BaY2MgO5 in No. 71 by r2SCAN meta-GGA -> electron band mass 0.77 m_0
C6H14N8NiO2 in No. 14 by r²SCAN+rVV10 -> nickel 3d occupation number per atom 8.5, Ni 3d-band center vs. VBM (occupied states) -1.43 eV, carbon 2p occupation number per atom 2.7, C 2p-band center vs. VBM (occupied states) -6.26 eV, oxygen 2p occupation number per atom 4.4, O 2p-band center vs. VBM (occupied states) -4.20 eV
CaInGe2Te4 in No. 166 by r2SCAN meta-GGA -> volume 29.2 A^3/atom
NaSeO2F in No. 11 by mBJ -> calculated energy band gap 5.05 eV
Sr6AgN in No. 12 by r²SCAN+rVV10 -> calculated energy band gap 0.00 eV
Ca2CoO3 in No. 164, same cell size and shape as Ca2MnO3 by optB88-vdW -> largest single-site spin moment (m_max) 2.555 μB
Zn3MnS4 in No. 31 by r2SCAN meta-GGA -> net spin moment 0.00 Bohr magnetons per atom
TlC3H2Se in No. 2, electron transport by r²SCAN + spin-orbit coupling -> maximum power factor divided by relaxation time at 300 K with a Seebeck coefficient magnitude of at least 100 μV/K 8.6 ×10¹⁰ W/(m K² s)
SrSc2S4 in No. 62, electron transport by r²SCAN + spin-orbit coupling -> Seebeck coefficient (1e+18 cm⁻³ doping, 900 K) -613 uV/K, Seebeck coefficient (1e+19 cm⁻³ doping, 900 K) -416 uV/K, Seebeck coefficient (1e+20 cm⁻³ doping, 900 K) -226 uV/K, Seebeck coefficient (1e+21 cm⁻³ doping, 900 K) -97 uV/K
PNO2F6 in No. 65, pressurized to 2 GPa by HSE06+D3 (remark: without LO-TO splitting) -> highest Γ-point phonon frequency 2614 cm⁻¹
C14H8S4 in No. 2 by HSE06 hybrid DFT -> calculated Eg^dir 2.78 eV, calculated band gap with SOC 2.77 eV
ThNBr in No. 129, N_i defect by r²SCAN+rVV10 with HSE06 band edges (remark: further charges may be stable) -> ε(+/−) − Ev 1.40 eV, Ec − ε(+/−) 2.23 eV, ε(−/3−) − Ev 3.31 eV, Ec − ε(−/3−) 0.31 eV